DFT results

We ran r²SCAN on tetragonal Cu2HgO4 (I41/a) and found that its net magnetic moment is 0.00 μB/formula unit. When cubic Ta3MoC4 (Pm-3m) is calculated with r²SCAN, the net moment is 0.00 μB/formula unit. We ran RPBE on orthorhombic FeRhPtAl (Pmmm) (remark: another spin order may be lower) and found that its magnetic moment is 3.79 μB/formula unit. We ran HSE06 on ZnTa2O6 (Pbcn) and found that its total spin moment is 0.00 μB per formula unit. We ran HSE06 on Cu2FeSc3O7 (R3m) and found that its net moment is 0.00 μB per formula unit. We ran GGA-PBEsol on rhombohedral RaBa2Mn2O8 (R-3m) and found that its total magnetic moment per formula unit is 0.00 μB. When monoclinic Hf4Co2Ga5 (P2/m) is calculated with r²SCAN, the magnetic moment per formula unit is 0.00 μB. When monoclinic copper disulfide (C2/m) is calculated with r²SCAN, the net magnetic moment is 0.00 μB per formula unit. When rhombohedral V3NiS6 (R-3) is calculated with r²SCAN (remark: another spin order may be lower), the net magnetic moment is 6.84 μB/formula unit. We ran r²SCAN on hexagonal Co3Pd4B3 (P63mc) and found that its total spin moment is 4.41 μB/formula unit. When orthorhombic TlGaAs2 (Pmc21) is calculated with r2SCAN+rVV10, the magnetic moment is 0.00 μB per formula unit. We ran LDA (VWN) on rhombohedral perovskite lanthanum cobaltite (remark: other calculations of this phase find no net moment) and found that its magnetic moment per formula unit is 1.38 μB.